Calculated properties

| formula | symmetry | functional | incompressibility [GPa] |
|---|---|---|---|
| ThRuH6 | R-3m | r2SCAN | 105 |
| C8H9NS | P21/c | r²SCAN+rVV10 | 13 |
| CoSrSi2 | R-3m | r2SCAN | 90 |
| AlGa3Ir4 | P4/mmm | r2SCAN | 248 |
| SiS2 | I-43m | r2SCAN | 23 |
| ReTl2F6 | P-3m1 | r2SCAN | 34 |
| ScPtCa2O6 | P21/c | r2SCAN | 168 |
| ZrMnO3 | R3c | r²SCAN+U | 176 |